formula, space group, system, method, remark, result
BaAgBiTe3, P21/m, n-type carriers, r2SCAN+SOC, "The undoped crystal's own electrons and holes change the coefficient by 10 μV/K or more up to 10¹⁹ per cm³ at 600 K and up to 10²⁰ at 900 K, and the second set's often at heavier doping and lower temperature too. Those values hang on the gap, and on giving electrons and holes the same relaxation time. r2SCAN usually makes a gap too narrow. HSE06 gives these bands a gap of 0.54 eV", S at carrier concentration 1e+18 cm⁻³ and T = 600 K -184 μV K⁻¹; S at carrier concentration 1e+19 cm⁻³ and T = 600 K -249 μV K⁻¹; S at carrier concentration 1e+20 cm⁻³ and T = 600 K -119 μV K⁻¹
Ag2BeSnS4, I-4, valence-band holes, HSE06+SOC, -, S at carrier concentration 1e+18 cm⁻³ and T = 600 K 758 μV K⁻¹; S at carrier concentration 1e+19 cm⁻³ and T = 600 K 560 μV K⁻¹; S at carrier concentration 1e+20 cm⁻³ and T = 600 K 364 μV K⁻¹; S at carrier concentration 1e+21 cm⁻³ and T = 600 K 177 μV K⁻¹
Hf2N2S, P-3m1, electrons, HSE06+SOC, -, S at carrier concentration 1e+18 cm⁻³ and T = 600 K -539 μV K⁻¹; S at carrier concentration 1e+19 cm⁻³ and T = 600 K -343 μV K⁻¹; S at carrier concentration 1e+20 cm⁻³ and T = 600 K -160 μV K⁻¹; S at carrier concentration 1e+21 cm⁻³ and T = 600 K -46 μV K⁻¹
arsenic triselenide, C2/m, valence-band holes, r2SCAN+SOC, "The undoped crystal's own electrons and holes change the coefficient by 10 μV/K or more up to 10¹⁸ per cm³ at 600 K and up to 10¹⁹ at 900 K, and the second set's often at heavier doping and lower temperature too. Those values, of which some even have their sign reversed, hang on the gap, and on giving electrons and holes the same relaxation time. r2SCAN usually makes a gap too narrow. HSE06 gives these bands a gap of 1.03 eV", S at carrier concentration 1e+18 cm⁻³ and T = 600 K 651 μV K⁻¹; S at carrier concentration 1e+19 cm⁻³ and T = 600 K 495 μV K⁻¹; S at carrier concentration 1e+20 cm⁻³ and T = 600 K 298 μV K⁻¹; S at carrier concentration 1e+21 cm⁻³ and T = 600 K 110 μV K⁻¹
half-Heusler NbIrSn, -, valence-band holes, r2SCAN+SOC, "The undoped crystal's own electrons and holes change the coefficient by 10 μV/K or more up to 10¹⁸ per cm³ at 600 K and up to 10¹⁹ at 900 K, and the second set's often at heavier doping and lower temperature too. Those values, of which some even have their sign reversed, hang on the gap, and on giving electrons and holes the same relaxation time. HSE06 gives these bands a gap of 1.24 eV", S at carrier concentration 1e+18 cm⁻³ and T = 600 K 746 μV K⁻¹; S at carrier concentration 1e+19 cm⁻³ and T = 600 K 559 μV K⁻¹; S at carrier concentration 1e+20 cm⁻³ and T = 600 K 363 μV K⁻¹; S at carrier concentration 1e+21 cm⁻³ and T = 600 K 188 μV K⁻¹
ordered ZnSnSb1.5P0.5, C2, valence-band holes, r2SCAN+SOC, "The undoped crystal's own electrons and holes change the coefficient by 10 μV/K or more up to 10¹⁹ per cm³ at 600 K and up to 10¹⁹ at 900 K, and the second set's often at heavier doping and lower temperature too. Those values, of which some even have their sign reversed, hang on the gap, and on giving electrons and holes the same relaxation time. r2SCAN usually makes a gap too narrow. HSE06 gives these bands a gap of 0.55 eV", S at carrier concentration 1e+18 cm⁻³ and T = 600 K 15 μV K⁻¹; S at carrier concentration 1e+19 cm⁻³ and T = 600 K 250 μV K⁻¹; S at carrier concentration 1e+20 cm⁻³ and T = 600 K 138 μV K⁻¹
Y(SeO4)F, C2/m, valence-band holes, HSE06+SOC, "The holes are so heavy that they may hop rather than move in bands, which the calculation assumes", S at carrier concentration 1e+18 cm⁻³ and T = 600 K 828 μV K⁻¹; S at carrier concentration 1e+19 cm⁻³ and T = 600 K 630 μV K⁻¹; S at carrier concentration 1e+20 cm⁻³ and T = 600 K 431 μV K⁻¹; S at carrier concentration 1e+21 cm⁻³ and T = 600 K 231 μV K⁻¹
Cu2CdO4, I41/a, electrons, HSE06+SOC, -, S at carrier concentration 1e+18 cm⁻³ and T = 600 K -655 μV K⁻¹; S at carrier concentration 1e+19 cm⁻³ and T = 600 K -457 μV K⁻¹; S at carrier concentration 1e+20 cm⁻³ and T = 600 K -262 μV K⁻¹; S at carrier concentration 1e+21 cm⁻³ and T = 600 K -94 μV K⁻¹
cubic lutetium pyrogermanate, -, valence-band holes, r2SCAN+SOC, -, S at carrier concentration 1e+18 cm⁻³ and T = 600 K 823 μV K⁻¹; S at carrier concentration 1e+19 cm⁻³ and T = 600 K 625 μV K⁻¹; S at carrier concentration 1e+20 cm⁻³ and T = 600 K 427 μV K⁻¹; S at carrier concentration 1e+21 cm⁻³ and T = 600 K 230 μV K⁻¹
ZrSnTe, P4/nmm, n-type carriers, HSE06+SOC, -, S at carrier concentration 1e+18 cm⁻³ and T = 600 K 16 μV K⁻¹; S at carrier concentration 1e+19 cm⁻³ and T = 600 K 15 μV K⁻¹; S at carrier concentration 1e+21 cm⁻³ and T = 600 K -41 μV K⁻¹
lithium aluminum hexahydride, R-3, n-type carriers, HSE06+SOC, -, S at carrier concentration 1e+18 cm⁻³ and T = 600 K -743 μV K⁻¹; S at carrier concentration 1e+19 cm⁻³ and T = 600 K -544 μV K⁻¹; S at carrier concentration 1e+20 cm⁻³ and T = 600 K -347 μV K⁻¹; S at carrier concentration 1e+21 cm⁻³ and T = 600 K -157 μV K⁻¹
silver aluminum sulfide, P3m1, n-type carriers, HSE06+SOC, -, S at carrier concentration 1e+18 cm⁻³ and T = 600 K -621 μV K⁻¹; S at carrier concentration 1e+19 cm⁻³ and T = 600 K -426 μV K⁻¹; S at carrier concentration 1e+20 cm⁻³ and T = 600 K -242 μV K⁻¹; S at carrier concentration 1e+21 cm⁻³ and T = 600 K -84 μV K⁻¹